We ran DFT (r2SCAN) on cubic SrF2 (space group Fm-3m) and found that its cell volume (12 atoms) is 194.2 Å³.

We ran DFT (PBEsol) on HfZrTa2S8 (space group #89) and found that its cell volume is 229.2 Å³ and its number of formula units Z is 1.

We ran DFT (r2SCAN) on Sr3In2As4 (space group C2/m) and found that its cell volume (Z = 2) is 554.7 Å³.

We ran SevenNet-l3i5 (machine-learned potential) on rh-In2O3 and found that its cell volume (hexagonal axes) is 398.2 Å³ and its number of atoms in the cell is 30.

When KNaAc2N4H4 (space group #8) is calculated with DFT (r2SCAN), the cell volume is 353.3 Å³ and the number of atoms in the cell is 24.

We ran DFT (PBE) on Zn2Ta2O7 (space group #227) and found that its cell volume (88 atoms) is 1091 Å³.

We ran EAM (force field) on PdAuAg (space group #5) and found that its cell volume is 192.7 Å³ and its number of formula units Z is 4.

When TiNbO4 (space group #119) is calculated with DFT (PBEsol), the cell volume is 145.3 Å³ and the number of formula units Z is 2.

When RbTlI2O6 (space group Pm) is calculated with HSE12s, the cell volume (Z = 1) is 188.7 Å³ and the volume per atom is 18.87 Å³.

When Ba6PI3Br2 (space group #12) is calculated with r²SCAN+rVV10, the cell volume is 921.4 Å³ and the number of atoms in the cell is 24.

When Rb2Cu2SnTe4 (space group Ibam) is calculated with DFT (r2SCAN), the cell volume (36 atoms) is 1200 Å³ and the volume per atom is 33.32 Å³.

When Sc2TiSi (space group #86) is calculated with DFT (r2SCAN), the cell volume is 636.8 Å³, the number of formula units Z is 8 and the volume per atom is 19.90 Å³.

We ran PET-OMat-S (machine-learned potential) on In3Al2GaN6 (space group #157) and found that its cell volume (12 atoms) is 161.6 Å³ and its volume per atom is 13.46 Å³.

We ran rVV10 on Ta2WVS8 (space group #25) and found that its cell volume (12 atoms) is 231.4 Å³.

When Zr2WSi2 (space group #127) is calculated with hybrid DFT (HSE06), the cell volume (10 atoms) is 168.7 Å³ and the volume per atom is 16.87 Å³.

When Mg2VO3 (space group #164) is calculated with PET-OMat-S (machine-learned potential) (remark: doubtful: it relaxed to a cell whose proportions differ from the given one's by over 8%), the cell volume is 60.62 Å³, the number of formula units Z is 1 and the volume per atom is 10.10 Å³.